Calculated properties

formula  symmetry  method  remark  result
Cd3BeSe4  P-43m  GW (G0W0 from r2SCAN)  -  computed lowest direct bandgap 2.38 eV; quasiparticle residue at the top of the valence band 0.78; CBM quasiparticle weight Z 0.81; computed E_gap with SO coupling 2.27 eV; computed smallest same-k valence-to-conduction gap with SOC 2.27 eV
Cu₂In₂SiS₆  Cc  HSE06  -  computed lowest direct bandgap 1.69 eV; computed E_gap with SO coupling 1.68 eV
Li₃Ca₂SbO₆  C2/m  HSE06  -  computed lowest direct bandgap 5.31 eV; computed E_gap with SO coupling 5.22 eV
La₂ZnS₄  Pnma  HSE06  -  computed lowest direct bandgap 3.58 eV; computed E_gap with SO coupling 3.56 eV
K3PrY2Te6  C2/m  HSE06  4f levels left out  computed lowest direct bandgap 2.55 eV; computed E_gap with SO coupling 1.65 eV; computed smallest same-k valence-to-conduction gap with SOC 2.43 eV
RbV(HPO₃)₂  Cmc2₁  HSE06  -  computed lowest direct bandgap 2.95 eV
CsLaP4O12  P21  HSE06  -  computed lowest direct bandgap 7.18 eV; computed E_gap with SO coupling 7.09 eV
Cs₂HgTiS₄  Fddd  HSE06  -  computed lowest direct bandgap 3.61 eV; computed E_gap with SO coupling 3.46 eV; computed smallest same-k valence-to-conduction gap with SOC 3.61 eV
KMgAlH₆  P3̄1c  r2SCANh  -  computed lowest direct bandgap 4.24 eV; calculated density 1.36 g/cc; energy above the convex hull of competing phases 17 meV per atom
CsNb2PS10  Pc  HSE06  -  computed lowest direct bandgap 2.48 eV; computed E_gap with SO coupling 2.45 eV
C₁₄H₉ClF₂O₂S  P1̄  HSE06  -  computed lowest direct bandgap 4.35 eV; computed E_gap with SO coupling 4.34 eV
MgTcO3  R3c  HSE06  -  computed lowest direct bandgap 2.95 eV; calculated density 5.39 g/cc; energy above the convex hull of competing phases 16 meV per atom
Cs₄GeS₄  P4₂/nmc  HSE06  -  computed lowest direct bandgap 3.67 eV; computed E_gap with SO coupling 3.61 eV
NaTiSnCl₆  C2/c  HSE06  -  computed lowest direct bandgap 2.55 eV; computed E_gap with SO coupling 2.55 eV
AgSe₂Cl  P2₁/c  HSE06  -  computed lowest direct bandgap 2.36 eV; computed E_gap with SO coupling 2.29 eV
Rb₅InI₆  C2/m  HSE06  -  computed lowest direct bandgap 4.12 eV; computed E_gap with SO coupling 4.02 eV; computed smallest same-k valence-to-conduction gap with SOC 4.02 eV
Fe₂Cr₃O₁₂  P1̄  HSE06  -  computed lowest direct bandgap 3.16 eV
Na2ZnBe2O4  C2/m  HSE06  -  computed lowest direct bandgap 4.20 eV; computed E_gap with SO coupling 4.20 eV
CaBe₂(PO₄)₂  P2₁/c  HSE06  -  computed lowest direct bandgap 7.87 eV; computed E_gap with SO coupling 7.87 eV
BaLa₂O₄  C2/c  HSE06  -  computed lowest direct bandgap 4.79 eV; computed E_gap with SO coupling 4.71 eV
C18H20CdN6O8  P-1  r2SCAN+rVV10  -  computed lowest direct bandgap 3.32 eV
CuAl₃As₂Se₂  P4̄m2  HSE06  -  computed lowest direct bandgap 2.03 eV
Ca₂Mn₂O₇  P1̄  HSE06  -  computed lowest direct bandgap 3.11 eV
RbMnBrCl₂  R3̄m  HSE06  -  computed lowest direct bandgap 5.11 eV